Calculated properties

| formula | symmetry | functional | unit cell volume [Å³] | number of atoms in the cell |
|---|---|---|---|---|
| tetragonal lithium strontium lead oxide (Li2SrPbO4) | I-42m | DFT-r2SCAN | 211.0 | 16 |